compound, space group, system, method, thermopower at n = 10¹⁹ cm⁻³ and T = 600 K within the constant scattering time approximation [μV/K], electron conductivity effective mass at 600 K and a carrier concentration of 10¹⁹ cm⁻³ [m0], n-type complexity factor N_v*K* at 600 K and n = 10¹⁹ cm⁻³, power factor S²σ at optimal electron doping at 600 K for a relaxation time of 10 fs [μW/(cm K²)], "(S²σ)_max for electron doping along the highest-PF axis (CRTA, τ = 10 fs, T = 600 K) [μW/(cm K²)]", "best-to-worst-axis S²σ ratio at 600 K, at the electron concentration that maximises the best-axis S²σ"
ScInSe2, R-3m, "temperature: 600, bands: hse06, doping: 19", "Boltzmann transport at a constant relaxation time (r2SCAN's bands fitted to HSE06's, with spin-orbit coupling)", -443, 0.73, 3.5, 45.3, 64.6, 6.0